Q: What does PBEsol give for In3AlBi4 (P-4m2)?
A: The unit cell volume (8 atoms) is 291.3 Å³.

Task: estimate the r2SCAN result for ZrMoF6 (#225).
Answer: unit cell volume 567.4 Å³ and number of formula units Z 4

Task: estimate the r2SCAN result for Y6Bi17WO36 (#1).
Answer: conventional cell volume 1033 Å³, number of atoms in the cell 60 and volume per atom 17.22 Å³

Q: What does PET-OMat-S (machine-learned potential) give for Hf6Ga2C (P4/mmm)?
A: The unit-cell volume is 168.7 Å³ and the number of formula units Z is 1.

Task: estimate the r2SCAN result for Hf3ZrO8 (P1).
Answer: cell volume 134.3 Å³ and number of atoms in the cell 12

Task: estimate the PBE+D3(BJ) result for WZrS3Se (#156).
Answer: unit cell volume (Z = 1) 119.8 Å³

Q: What does r²SCAN+U+rVV10 give for BiNi2TiO6 (R3)?
A: The volume of the conventional unit cell (hexagonal axes, Z = 6) is 665.4 Å³.

Task: estimate the r²SCAN+rVV10 result for C10H14S2 (#15).
Answer: unit cell volume 994.2 Å³ and number of formula units Z 4

Task: estimate the r2SCAN result for ScHfFeRu (#216).
Answer: volume of the unit cell 255.8 Å³ and number of formula units Z 4

Q: What does MACE-MPA-0 (machine-learned potential) give for Li2ZnGe (F-43m)?
A: The volume of the conventional unit cell is 233.0 Å³ and the number of atoms in the cell is 16.

Task: estimate the PBEsol result for Sr2PdNiAs4 (#6).
Answer: unit cell volume 164.2 Å³, number of atoms in the cell 8 and volume per atom 20.52 Å³

Q: What does r2SCAN give for Ca2Au2In (#15)?
A: The volume of the unit cell (20 atoms) is 489.2 Å³ and the volume per atom is 24.46 Å³.

Task: estimate the r2SCAN result for LiHSe (#160) (remark: doubtful: it relaxed to a cell whose proportions differ from the given one's by over 8%).
Answer: volume of the conventional unit cell (hexagonal axes) 167.7 Å³ and number of formula units Z 3

Q: What does PBE+D3(BJ) give for InB3N2P2 (#25)?
A: The cell volume is 108.5 Å³ and the number of atoms in the cell is 8.

Task: estimate the r2SCAN result for NaMgP (#129).
Answer: volume of the unit cell 126.9 Å³ and number of atoms in the cell 6

Q: What does PBEsol give for Li2YLuF8 (#82)?
A: The cell volume (Z = 2) is 279.5 Å³.

Q: What does r²SCAN+U give for MnWO4 (I41md)?
A: The unit cell volume is 280.6 Å³ and the number of formula units Z is 4.

Q: What does PET-OMat-S (machine-learned potential) give for rock-salt ZrN (Fm-3m)?
A: The unit-cell volume (8 atoms) is 97.08 Å³ and the volume per atom is 12.13 Å³.

Q: What does r²SCAN+rVV10 give for Rb2InTe2 (#14)?
A: The cell volume is 833.4 Å³ and the number of atoms in the cell is 20.

Task: estimate the r²SCAN+rVV10 result for GeTa2Te6 (#1).
Answer: unit-cell volume 1538 Å³, number of formula units Z 6 and volume per atom 28.48 Å³

Task: estimate the r2SCAN result for Ta2Nb3Ag (#65).
Answer: cell volume 214.2 Å³ and number of formula units Z 2

Task: estimate the HSE06 result for BaZrTe3 (#65).
Answer: cell volume (20 atoms) 719.4 Å³

Task: estimate the r²SCAN+rVV10 result for Tl3Ge2Br7 (I4/mmm).
Answer: unit cell volume 785.5 Å³, number of formula units Z 2 and volume per atom 32.73 Å³

Q: What does PBE give for Cu3SbSe4 (#121)?
A: The conventional cell volume is 388.2 Å³ and the number of formula units Z is 2.